Calculated properties

Within r2SCAN, the (112) surface of LaNi2As2 (space group P4/nmm) (slab: large) is found to have an adsorption energy of H by r2SCAN of -0.38 eV, an adsorption energy of Cl by r2SCAN of -1.96 eV and an adsorption energy of H less that of Cl by r2SCAN of 1.58 eV. a (001)-oriented NiAu31Tl15PbSb4P28 surface (space group No. 6) (slab: large) was studied in r2SCAN, where its adsorption energy of H by r2SCAN equals 0.33 eV.